Calculated properties

| compound | symmetry | theory | result |
|---|---|---|---|
| triclinic C18H30N8NiO10 | P-1, triclinic | r²SCAN+rVV10 | local magnetic moment on Ni 1.68 Bohr magnetons |
| orthorhombic VNiK2S4 | Fddd, orthorhombic | r2SCAN | local magnetic moment on Ni 0.85 Bohr magnetons; local magnetic moment on V -0.17 Bohr magnetons; local magnetic moment on S 0.05 Bohr magnetons |
| NaGeVS3 | P21/m | r²SCAN+rVV10 | local magnetic moment on V 1.72 Bohr magnetons |
| orthorhombic Ni5Co2Fe | Pbam, orthorhombic | r2SCAN | local magnetic moment on Fe 3.01 Bohr magnetons; local magnetic moment on Co 1.97 Bohr magnetons |
| monoclinic NaGdS2O8 | P21/m, monoclinic | r2SCAN | local magnetic moment on Gd 6.87 Bohr magnetons |
| triclinic V2Cs5Cl12 | P-1, triclinic | r²SCAN+U+rVV10 | local magnetic moment on V 1.41 Bohr magnetons |
| monoclinic VO2Te | C2/m, monoclinic | r²SCAN+U+rVV10 | local magnetic moment on V 0.92 Bohr magnetons; local magnetic moment on O -0.05 Bohr magnetons |
| orthorhombic Ce4N2Se3 | Pnma, orthorhombic | r2SCAN | local magnetic moment on N -0.04 Bohr magnetons |
| rhombohedral GaPt3O8 | R-3m, rhombohedral | r²SCAN+rVV10 | local magnetic moment on Pt 0.11 Bohr magnetons |
| UCo4Sn | F-43m | r2SCAN | local magnetic moment on U -2.06 Bohr magnetons; local magnetic moment on Co 1.71 Bohr magnetons; local magnetic moment on Sn 0.09 Bohr magnetons |
| rhombohedral RhCo3Hf4 | R-3m, rhombohedral | r2SCAN | local magnetic moment on Rh 0.33 Bohr magnetons |
| Li2BaPaF8 | I-4 | r2SCAN | local magnetic moment on Pa 0.82 Bohr magnetons |
| trigonal IrZrBiO6 | P-31c, trigonal | r2SCAN | local magnetic moment on Ir 0.81 Bohr magnetons; local magnetic moment on O 0.14 Bohr magnetons |
| triclinic CuCeRbCl6 | P-1, triclinic | r²SCAN+rVV10 | local magnetic moment on Ce 0.70 Bohr magnetons; local magnetic moment on Cu -0.46 Bohr magnetons |
| A-site-ordered perovskite Ru4Cu3NaO12 | - | r2SCAN | local magnetic moment on Cu -0.38 Bohr magnetons; local magnetic moment on Ru 1.05 Bohr magnetons; local magnetic moment on O 0.12 Bohr magnetons |
| rhombohedral Ni2Fe3WP6O24 | R3, rhombohedral | r²SCAN+U | local magnetic moment on W 0.44 Bohr magnetons |
| orthorhombic Rh2Ni3 | Immm, orthorhombic | r2SCAN | local magnetic moment on Rh 0.92 Bohr magnetons |
| hexagonal ZnSc4GeC2 | P-6m2, hexagonal | r2SCAN | local magnetic moment on Zn 0.19 Bohr magnetons |
| Cs2TlF6 | Fm-3m | r2SCAN | local magnetic moment on Tl 0.11 Bohr magnetons; local magnetic moment on F 0.15 Bohr magnetons |
| HfTa2Co9 | R-3m | r2SCAN | local magnetic moment on Hf -0.31 Bohr magnetons |
| tetragonal Pt12Mn3Cr | P4/mmm, tetragonal | r2SCAN | local magnetic moment on Cr 2.97 Bohr magnetons |
| tetragonal AlPt6Cr | P4/mmm, tetragonal | r2SCAN | local magnetic moment on Cr 3.17 Bohr magnetons |
| tetragonal Cu2Sc3 | P4/mbm, tetragonal | r2SCAN | local magnetic moment on Cu 0.04 Bohr magnetons |
| hexagonal IrCo5 | P-62m, hexagonal | r2SCAN | local magnetic moment on Ir 0.71 Bohr magnetons |